r²SCAN+U run on ZnVSF5 (space group P-1) finished: hole mass (along [110]) = 5.2 m_e
DFT-r2SCAN run on Fe5Cu (space group Cmmm) finished: states at the Fermi level = 0.83 per eV per atom
r²SCAN+U run on F3FrMn (space group R-3m, #166) finished: electron mass (in the ab plane) = 0.41 m_e, electron mass (along c) = 0.40 m_e
DFT-r2SCAN run on CuAuZn (space group I4mm) finished: permittivity at 633 nm (ε1) = -17, permittivity at 633 nm (ε2) = 5.7
r²SCAN+SOC run on Cu2HgSiTeS3 (space group Cm), holes (remark: The undoped crystal's own electrons and holes change the coefficient by 10 μV/K or more up to 10¹⁸ per cm³ at 600 K and up to 10¹⁹ at 900 K, and the second set's often at heavier doping and lower temperature too. Those values, of which some even have their sign reversed, hang on the gap, and on giving electrons and holes the same relaxation time. r2SCAN usually makes a gap too narrow. HSE06 gives these bands a gap of 1.21 eV) finished: Seebeck coefficient at 600 K (doping 1e+18 per cm³) = 282 μV/K, Seebeck coefficient at 600 K (doping 1e+19 per cm³) = 496 μV/K, Seebeck coefficient at 600 K (doping 1e+20 per cm³) = 308 μV/K, Seebeck coefficient at 600 K (doping 1e+21 per cm³) = 134 μV/K
DFT-r2SCAN run on (210) In2KNa9O8 surface (space group Pnma, #62) finished: surface energy = 0.7 J/m²
r²SCAN+rVV10 run on I4/mmm In(110) on Fm-3m NbN(100), fit 2 finished: work of separation = 1.15 J/m², shortest distance across = 2.51 Å, contact potential = 0.892 eV
DFT-HSE06 run on InN4ScY2 (space group Cmmm, #65), -2% [010] uniaxial strain finished: calculated smallest direct gap = 1.845 eV, energy relative to the unstrained cell = 4.497 meV/atom, uniaxial stress, positive in tension = -5.419 GPa
DFT-r2SCAN run on CrCoP2 (space group Pmn21) finished: mean Bader charge (Cr) = 0.98 e, mean Bader charge (Co) = 0.21 e, mean Bader charge (P) = -0.60 e
DFT-r2SCAN run on As3CsO12Zr2 (space group R-3c, #167), 300 K finished: cubic forces at classical thermal displacements percent of harmonic = 15
DFT-r2SCAN run on Fe4IrRh3 (space group Pmmm, #47), recoil-free γ-ray resonance absorption by iridium-193 finished: isomer shift against Ir metal (Ir) = 0.09 mm/s
r²SCAN+U run on TlPbCeBr6 (space group P-31c) finished: volume = 40 Å³ per atom
r²SCAN+rVV10 run on amorphous Zn0.73Al0.27O1.13 (remark: a learned potential made the glass) finished: harmonic heat capacity (500 K) = 0.647 J/(g K), harmonic heat capacity (600 K) = 0.669 J/(g K)
r²SCAN+rVV10 with HSE06 band edges run on rhombohedral RbLaO2(0001)/cubic Si(100) heterojunction, lattice match 3 finished: valence offset (film less substrate) = -0.445 eV, conduction offset (film less substrate) = 3.18 eV
r²SCAN+rVV10 run on At3Sc2 (space group C2/m, #12) finished: mean Bader charge (Sc) = 0.98 e, mean Bader charge (At) = -0.65 e
DFT-r2SCAN run on Fe2Pd8Ti (space group C2/m, #12) finished: magnetisation = 0.54 T, spin polarisation at Fermi level = -25 %
r²SCAN+SOC run on DyCuOSe (space group P4/nmm), electrons finished: highest power factor over relaxation time (300 K) = 2.1 ×10¹⁰ W/(m K² s), highest power factor over relaxation time (600 K) = 11 ×10¹⁰ W/(m K² s), highest power factor over relaxation time (900 K) = 33 ×10¹⁰ W/(m K² s)
DFT-r2SCAN run on Hf2ZrPd2 (space group P4/mbm) finished: interband ε2 (3 eV) = 7.8, interband ε2 (5 eV) = 9.9
DFT-PBEsol run on C2Fe3Ni3 (space group P312, #149), 2/2 superlattice finished: reflectance at 589 nm = 54.33 %, refractive index at 589 nm = 2.806, extinction coefficient at 589 nm = 3.177, refractive index at 193 nm = 1.409, extinction coefficient at 193 nm = 2.055
r²SCAN+rVV10 run on Cl7Fr3Hg2 (space group I4/mmm, #139) finished: electron mass (in the ab plane) = 0.34 m_e, electron mass (along c) = 1.6 m_e
r²SCAN+rVV10 run on C20H20AsF6O4S8 (space group P-1, #2) finished: mean Bader basin volume (C) = 8.9 Å³, mean Bader basin volume (H) = 6.1 Å³, mean Bader basin volume (As) = 5.0 Å³, mean Bader basin volume (O) = 13.9 Å³, mean Bader basin volume (S) = 23.2 Å³, mean Bader basin volume (F) = 14.9 Å³
DD-RSH-CAM run on stannite copper zinc germanium sulfide (space group I-42m, #121), substitutional N on the S site finished: transition level above valence band (0/-1) = 1.28 eV, transition level below conduction band (0/-1) = 0.86 eV
r²SCAN+rVV10 shifted to the HSE06 gap run on C12H10N2O5Pb (space group Cc, #9) finished: onset of direct absorption at 1 per μm = 4.23 eV, calculated onset above band gap = 0.08 eV, onset of direct absorption at 10 per μm = 4.93 eV, direct absorption at 589 nm = 0.00 per μm, efficiency of an ideal solar cell 0.5 μm thick by direct absorption = 0.0 %
r²SCAN+U run on CoO4Te (space group P21/c, #14), 600 K finished: lattice thermal conductivity = 7.6 W/(m K), isotopically pure lattice thermal conductivity = 7.7 W/(m K), lattice thermal conductivity in 100 nm grains = 5.8 W/(m K), lattice thermal diffusivity = 2.3 mm²/s, isochoric heat capacity = 3.39 MJ/(m³ K), heat capacity weighted anharmonic linewidth percent of frequency = 2.4